Compound & Theory & Work of separation [J/m²] & Shortest distance across [Å] & Contact potential [eV] \\
\hline
ScSi(111)/MoP(10-11) stack & r²SCAN+rVV10 & 3.26 & 2.37 & -0.28 \\